Simulation summary

Within r2SCAN shifted to the HSE06 gap, Rb3GdP2O8 (P-3m1) is found to have a threshold energy for direct absorption of 1 per micrometer of 6.66 eV, a computed absorption onset relative to the band gap of 0.24 eV, a threshold energy for direct absorption of 10 per micrometer of 8.18 eV, an α at 589 nm (direct transitions only) of 0.00 per μm and an ideal solar conversion efficiency of a 0.5 micron thick PV cell without phonon-assisted absorption of 0.0 %.